Computed values

orthorhombic Al4RhRa (Pmma) by PBEsol => total spin moment 0.00 μB per formula unit
monoclinic RbCuO4H4 (C2/m) by r2SCAN+rVV10 => total spin moment 0.00 μB/formula unit
hexagonal In3Ir2Hf3 (P-62m) by r2SCAN => net magnetic moment 0.00 μB per formula unit
hexagonal RhLa2As2 (P6_3/mmc) by r2SCAN => net magnetic moment 0.00 μB per formula unit
monoclinic Ge2Sb2Te5 (Cm) by r2SCAN+D4 => total magnetic moment 0.00 μB per formula unit
tetragonal FeTa4Si (P4/mcc) by r2SCAN => net magnetic moment 0.00 μB per formula unit
tetragonal Ir2RuCr (P4/mmm) by SCAN (remark: doubtful) => net magnetic moment 0.98 μB/formula unit
Ca24Mg7PdO32 (C2/m) by PBE0 => magnetic moment 2.00 μB/formula unit
orthorhombic FeCaGeO4 (Pnma) by r2SCAN => net moment 0.00 μB/formula unit
β-tridymite SiO2 by PBE => magnetic moment 0.00 μB/formula unit
monoclinic Hf4Ca3SrO12 (Pm) by HSE06 => magnetic moment 0.00 μB/formula unit
CuCo3O6 (R3) by PBE => net magnetic moment 2.0 μB per formula unit
hexagonal Ag2Ba (P6/mmm) by r2SCAN => total magnetic moment per formula unit 0.00 μB
VBO4 (C2221) by r2SCAN => total spin moment per formula unit 0.00 μB
tetragonal Sn2InAgBa (I4mm) by r2SCAN => total magnetic moment 0.00 μB per formula unit
orthorhombic BaSi2O2N2 (Cmc2_1) by r2SCAN+rVV10 => total spin moment 0.00 μB per formula unit
orthorhombic ThTe3 (Cmcm) by r2SCAN+rVV10 => total magnetic moment 0.00 μB per formula unit
rhombohedral SnLaPb2NaSe5 (R3m) by r2SCAN => total spin moment per formula unit 0.00 μB
tetragonal CdLaO (P4/nmm) by r2SCAN => magnetic moment 0.00 μB/formula unit
TbNbSi (P4/nmm) by HSE06 (remark: another spin order may be lower) => net moment per formula unit 6.85 μB
Fe15Pd (Pm-3m) by r2SCAN => magnetic moment 40.68 μB/formula unit
In2ICl (I-4m2) by r2SCAN+rVV10 => net magnetic moment 0.00 μB per formula unit
Ba3PtZrS6 (Cc) by r2SCAN => total magnetic moment per formula unit 0.00 μ_B
C15b Ni4MgY by r2SCAN => total spin moment per formula unit 0.61 μB
orthorhombic BaCsI3 (Cmcm) by r2SCAN+rVV10 => net magnetisation 0.00 μB per formula unit
orthorhombic SnTi2NbO8 (Imm2) by PBEsol => total magnetic moment 0.00 μB/formula unit
tetragonal Ag2BaSiSe4 (I-42m) by r2SCAN => magnetic moment per formula unit 0.00 μB
rhombohedral Fe2BiLaO6 (R3) by r2SCAN+rVV10 (remark: other calculations of this phase find no net moment) => magnetic moment per formula unit 6.0 μB
Fe2Ir (C2/m) by v2-sregTM => total magnetic moment 5.15 μB per formula unit
trigonal PbNi3CoGe (P3m1) by PBEsol => net magnetic moment 0.37 μB per formula unit
L21 VRu2Si by r2SCAN => net magnetisation 0.00 μB per formula unit
tetragonal Pt5Pd4Ru (P4/mmm) by r2SCAN => magnetic moment per formula unit 0.00 μB